Simulation summary

Formula & Space group & Method & Result \\
\hline
Cs$_2$PdSe$_2$ & P2$_1$/m & r2SCAN+rVV10 & volume of the conventional unit cell 357.7 Å³; number of formula units Z 2; volume per atom 35.77 Å³ \\
NaBa3Ge5 & Fdd2 & HSE06 & unit-cell volume 2076 Å³; number of formula units Z 8 \\
Nb2VW3 & Cmmm & PBEsol & unit cell volume (Z = 2) 188.9 Å³ \\
Ba$_2$Sb$_2$O$_7$ & Imma & r2SCAN+rVV10 & cell volume V 646.1 Å³; number of atoms in the cell 44 \\
Lu2Mn3O7 & Pnnm & r2SCAN & volume of the unit cell 579.8 Å³; number of atoms in the cell 48; volume per atom 12.08 Å³ \\
BiTaTe$_4$ & P$\bar{6}$m2 & PBE+D3(BJ) & cell volume V 169.6 Å³; number of atoms in the cell 6; volume per atom 28.27 Å³ \\
SbPO$_4$ & Cmcm & r2SCAN & volume of the conventional unit cell 333.0 Å³; number of formula units Z 4 \\
ZrWSi & Pnma & PET-OMat-S (machine-learned potential) & unit cell volume 204.1 Å³; number of atoms in the cell 12; volume per atom 17.01 Å³ \\
RbPt$_2$B$_2$ & Fddd & r2SCAN & conventional cell volume 662.0 Å³; number of formula units Z 8; volume per atom 16.55 Å³ \\
Y2AlSi & Amm2 & r2SCAN & conventional cell volume 187.7 Å³; number of formula units Z 2 \\
Cu$_2$CdO$_4$ & P4$_2$/mmc & r2SCAN+U & volume of the conventional unit cell (14 atoms) 174.7 Å³ \\
La$_6$PtBr$_{10}$ & P$\bar{1}$ & r2SCAN+rVV10 & volume of the conventional unit cell (17 atoms) 561.3 Å³ \\
LiGaGe$_2$Si$_5$As$_2$ & P3m1 & r2SCAN+rVV10 & cell volume (Z = 1) 234.5 Å³; volume per atom 21.32 Å³ \\
MnTiTe$_2$ & Pmmn & r2SCAN+rVV10 & unit cell volume (Z = 4) 376.3 Å³ \\
chalcopyrite CuInS$_2$ & I$\bar{4}$2d & MS2 & unit cell volume (Z = 4) 339.8 Å³ \\
SrGeS$_3$ & Pm$\bar{3}$m & vdW-DF2 & volume of the unit cell 126.8 Å³; number of formula units Z 1; volume per atom 25.37 Å³ \\